DFT results

Ir2Sc6O in P21/c | r2SCAN | density 6.65 g cm⁻³ | energy above the convex hull of competing phases 35 meV atom⁻¹ | E_coh 5.88 eV per atom | density of states at the Fermi energy 0.72 per eV per atom
CaAg3In2 in P6/mmm | r2SCAN | density 7.31 g cm⁻³ | energy above the convex hull of competing phases 63 meV atom⁻¹ | E_coh 2.82 eV per atom | density of states at the Fermi energy 0.40 per eV per atom
IrMnAs in F-43m | r2SCAN | density 10.72 g cm⁻³ | E_coh 4.75 eV per atom | density of states at the Fermi energy 0.419 per eV per atom
NaSc3H14P8O24 in P-1 | r2SCAN | density 2.32 g cm⁻³ | energy above the convex hull of competing phases -3 meV atom⁻¹ | E_coh 4.80 eV per atom
ordered Al1.5Ga0.5S3 in Cm | r2SCAN | density 2.369 g cm⁻³ | average nearest-neighbor distance 2.233 Å | a-axis lattice constant 12.54 Å | unit-cell edge length b 6.733 Å | lattice constant c 6.750 Å | ∠(a, c) of the conventional cell 122.5 °
Cd7CaTe8 in F-43m | r2SCAN+rVV10 | density 5.37 g cm⁻³ | energy above the convex hull of competing phases 61 meV atom⁻¹ | E_coh 2.60 eV per atom
non-crystalline Sn0.49Zn0.35In0.16O1.57 | r2SCAN+rVV10 (remark: a learned potential made the glass) | density 6.307 g cm⁻³ | Young's modulus (Y) 107.691 GPa | mean cation coordination number 5.251 | mean bond length ⟨d⟩ 2.061 Å | formation energy per atom -1.703 eV per atom
Ba3ZnO4 in P21/m | r2SCAN | density 6.00 g cm⁻³ | energy above the convex hull of competing phases 53 meV atom⁻¹ | E_coh 4.85 eV per atom
IrCeSi in I41md | r2SCAN | density 9.843 g cm⁻³ | average nearest-neighbor distance 2.624 Å | a-axis lattice constant 4.119 Å | lattice constant c 14.34 Å | average distance from Ir to its 3 nearest neighbors 2.384 Å
Fe2Ni2BaN4 in Pm | r2SCAN | density 6.06 g cm⁻³ | energy above the convex hull of competing phases 79 meV atom⁻¹ | E_coh 4.70 eV per atom | density of states at the Fermi energy 0.22 per eV per atom
GaAuSiO5 in P21/c | r2SCAN+rVV10 | density 6.70 g cm⁻³ | energy above the convex hull of competing phases 56 meV atom⁻¹ | E_coh 5.05 eV per atom
SnIn4La15 in P4/mmm | r2SCAN | density 6.77 g cm⁻³
non-crystalline Ta0.88Si0.12O2.44 | r2SCAN+rVV10 (remark: a learned potential made the glass) | density 6.82 g cm⁻³
arsenic(III) oxide in Pnma | rVV10 | density 4.632 g cm⁻³ | average nearest-neighbor distance 1.882 Å | a-axis lattice constant 9.353 Å | unit-cell edge length b 3.105 Å | lattice constant c 9.769 Å | average first-shell bond length around the O site 1.971 Å; vs experiment: As2O3 (arsenolite, Fd-3m): density 3.87 g/cm³ (298 K, X-ray density)
FeScC2 in P63/mmc | r2SCAN | density 4.97 g cm⁻³ | energy above the convex hull of competing phases 69 meV atom⁻¹ | E_coh 6.25 eV per atom | density of states at the Fermi energy 0.39 per eV per atom
BiLa4S3 in I4/mmm | r2SCAN+rVV10 | density 6.33 g cm⁻³ | energy above the convex hull of competing phases 118 meV atom⁻¹ | E_coh 5.64 eV per atom | density of states at the Fermi energy 0.55 per eV per atom
Ru3Mn in P63/mmc | r2SCAN | density 11.04 g cm⁻³ | energy above the convex hull of competing phases 34 meV atom⁻¹ | E_coh 5.55 eV per atom | density of states at the Fermi energy 0.70 per eV per atom
non-crystalline Si0.64Sr0.36O1.64 | a learned potential | density 3.166 g cm⁻³ | total atom concentration 66.440 atoms/nm³ | mean cation coordination number 4.987
Na2FeCl4 in Pbam | r2SCAN+U+rVV10 | density 2.69 g cm⁻³ | energy above the convex hull of competing phases 2 meV atom⁻¹
MoIn2O5 in C2/c | r2SCAN+U | density 6.87 g cm⁻³ | energy above the convex hull of competing phases 75 meV atom⁻¹
NbLi2O3 in Immm | r2SCAN | density 4.68 g cm⁻³ | energy above the convex hull of competing phases 82 meV atom⁻¹ | density of states at the Fermi energy 0.22 per eV per atom
Ni in I4/mmm | PBEsol | density 9.264 g cm⁻³ | average nearest-neighbor distance 2.402 Å | a-axis lattice constant 2.898 Å | lattice constant c 2.505 Å | ⟨d⟩ from the Ni site to its 14 NNs 2.558 Å; vs experiment: Ni (fcc, Fm-3m): density 8.9 g/cm³ (298 K)
Ag3Ni12Co in P4/mmm | r2SCAN | density 9.598 g cm⁻³ | average nearest-neighbor distance 2.513 Å | a-axis lattice constant 3.624 Å | lattice constant c 14.32 Å | ⟨d⟩ from the Ag site to its 12 NNs 2.579 Å
Ti8CN4 in P-4m2 | r2SCAN | density 4.93 g cm⁻³ | energy above the convex hull of competing phases 55 meV atom⁻¹ | E_coh 6.38 eV per atom | density of states at the Fermi energy 0.56 per eV per atom